According to r²SCAN+U+rVV10, RbMoBr6 (C2/c) has a hole effective density of states (Nv) at 300 K of 1.3e+20 cm⁻³, an E(VB) − E(VB−1) in the spin channel of the valence-band maximum of 0.00 eV and an absolute energy difference between the majority- and minority-spin VBMs of 0.14 eV.
According to r2SCAN, a dilute Sc solute in Ti6Ni16Si7 (Fm-3m) (remark: it replaces Ti) has a dissolution energy at saturation of 0.05 eV and a solute relaxation volume of 3.7 Å³ per solute atom.
At the HSE06 level, Be at the Al position (Be_Al) in AlMg2AgTe4 (I-42m) shows a (0/-) acceptor level above the valence band of 0.26 eV and a (0/-) acceptor level below the conduction band of 2.41 eV.
At the r2SCAN level, AgCu2TaS4 (P-42m) (at 300 K) shows a lattice thermal conductivity κ_L in the a direction of 3.7 W/(m·K), a phonon thermal conductivity along b of 3.7 W/(m·K) and a κ_L along c of 2.6 W/(m·K).
According to r2SCAN, Nb2GdK2RbO8 (P-3m1) has a cell volume per atom of 18.2 A^3/atom.
At the r2SCAN level, Nb4Se3S3 (Pm) (superlattice with 1/1 periodicity) shows a formation enthalpy of -1.13 eV atom⁻¹.
According to r2SCAN, PmCu3S3 (R-3) has a cell volume per atom of 18.1 A^3/atom.
At the r2SCAN level, iridium trifluoride (R-3c) shows a n(Ir 5d) per atom summed over filled states of 6.9, an occupied Ir 5d band center relative to the valence band maximum of -2.32 eV, a n(F 2p) per atom summed over filled states of 5.5 and an occupied F 2p band center relative to the valence band maximum of -6.08 eV.
According to r2SCAN, RhMn3As4 (P2/m) has a magnetization M of 1.47 Bohr magnetons per atom.
At the r2SCAN level, PtGeSe (Pca2_1) shows a bulk modulus B of 134 GPa.
According to r2SCAN, Co8Fe (I4/mmm) has a mean net atomic charge of Fe from Bader analysis of 0.28 e and a mean net atomic charge of Co from Bader analysis of -0.03 e.
According to r²SCAN+U, NiK2O2 (I4/mmm) has a phonon free energy at 50 K of 43 meV/atom, a phonon free energy at 100 K of 39 meV/atom, a phonon free energy at 200 K of 22 meV/atom, a phonon free energy at 298 K of -6 meV/atom, a phonon free energy at 600 K of -132 meV/atom and a phonon free energy at 1000 K of -356 meV/atom.
According to r2SCAN, langasite-type BTGS (remark: without LO-TO splitting) has a maximum zone-center phonon frequency (no LO-TO splitting) of 998 cm⁻¹.
At the r2SCAN level, Ru5MgY2B2 (P4/mbm) shows a reflectance dip wavelength of 480 nm and a reflectivity at the dip of 38 %.
At the r2SCAN level, ZnRu2Hf (P4/mmm) shows a reflectance dip wavelength of 580 nm and a reflectivity at the dip of 33 %.
At the r²SCAN+rVV10 level, MnPS3 (001) (C2/m)/MoTe2 (0001) (P6_3/mmc) shows an interfacial work of separation of 0.291 J m⁻², a minimum atom–atom distance between film and substrate of 3.87 angstrom and an interfacial dipole shift of -0.111 eV.